DFT results

With GGA-PBEsol, we obtain for the (110) surface of Mg3GaO [Pm-3m] a specific surface energy of 0.94 J/m².
With r²SCAN, we obtain for a hexagonal InSc$_3$(0001) slab a specific surface energy of 1.19 J/m².
Calculations on the (100) surface of NdAlO3 [Cmcm] with r²SCAN yield a specific surface energy of 1.06 J/m².
With MS0, we obtain for the (100) surface of Pt2CuIn [I4/mmm] (8.1 Å film) (remark: doubtful: it includes the strain energy of another functional's geometry) a specific surface energy of 1.73 J/m².
With r²SCAN, we obtain for a trigonal MgCaS$_2$(10$\bar{1}$1) slab [P3m1, no. 156] a specific surface energy of 0.50 J/m².
Calculations on a monoclinic Nb$_2$Ti$_3$C$_4$(001) slab [C2/m, no. 12] (film thickness 13.1 Å) with DFT-LDA (remark: doubtful: it includes the strain energy of another functional's geometry) yield a specific surface energy of 2.87 J/m².
Calculations on a rhombohedral SnGe$_8$C(11$\bar{2}$0) slab [R3m, no. 160] (film thickness 3.9 Å) with GGA-PBEsol yield a specific surface energy of 0.59 J/m².
Calculations on an orthorhombic Al$_4$CuIrBa$_2$(010) slab [Amm2, no. 38] (outermost layer Al4CuIrBa2, subsurface Al4CuIrBa2) with r²SCAN yield a specific surface energy of 1.16 J/m².
Calculations on the (0001) surface of NbP [P-6m2] (ending in half a plane of P over Nb) with r²SCAN yield a specific surface energy of 2.87 J/m².
Calculations on a rhombohedral Nb$_3$Zr$_6$C$_2$N$_7$(10$\bar{1}$1) slab [R$\bar{3}$m, no. 166] with r²SCAN yield a specific surface energy of 2.22 J/m².
With r²SCAN, we obtain for a monoclinic Ta$_2$As$_4$O$_{15}$(10$\bar{2}$) slab [P2$_1$, no. 4] a specific surface energy of 0.72 J/m².
Calculations on the (310) surface of PbLa3I3 [I4132] with r²SCAN yield a specific surface energy of 0.39 J/m².
With r²SCAN, we obtain for the (21-1) surface of Co2P [P-6] a specific surface energy of 1.73 J/m².
Calculations on an orthorhombic Ca$_2$Tl$_2$O$_5$(131) slab [Cmc2$_1$, no. 36] with r²SCAN yield a specific surface energy of 0.77 J/m².
Calculations on a tetragonal OsLaGe$_3$(100) slab [I4mm, no. 107] (film thickness 17.7 Å) with HSE (remark: doubtful: it includes the strain energy of another functional's geometry) yield a specific surface energy of 1.30 J/m².
Calculations on a triclinic Sn$_2$In$_2$Ag$_5$(010) slab [P$\bar{1}$, no. 2] (film thickness 10.1 Å) with r²SCAN (remark: doubtful: it includes the strain energy of another functional's geometry) yield a specific surface energy of 0.54 J/m².
Calculations on the (001) surface of Pb2Cd4HfO8 [I4/mmm] with r²SCAN yield a specific surface energy of 0.32 J/m².
Calculations on a CeMg2Si2-type Pd$_2$BaAs$_2$(113) slab with r²SCAN yield a specific surface energy of 0.71 J/m².
With GGA-PBEsol, we obtain for a tetragonal Be$_2$Pt$_2$Mg(110) slab [P4$_2$/mnm, no. 136] a specific surface energy of 1.75 J/m².
Calculations on the (100) surface of KHS3 [P21] with r2SCAN+rVV10 (remark: perhaps lowered by a distortion) yield a specific surface energy of 0.25 J/m².
Calculations on a rhombohedral TcCu$_2$I$_6$(0001) slab [R$\bar{3}$, no. 148] with r²SCAN yield a specific surface energy of 0.04 J/m².
With r²SCAN, we obtain for the (211) surface of Cs4AgSb2Cl12 [P4/mmm] a specific surface energy of 0.20 J/m².
Calculations on a hexagonal NbKS$_2$(0001) slab [P6$_3$/mmc, no. 194] with r2SCAN+rVV10 yield a specific surface energy of 0.70 J/m².
With r²SCAN, we obtain for an orthorhombic Mo$_3$Nb(015) slab [Immm, no. 71] a specific surface energy of 3.26 J/m².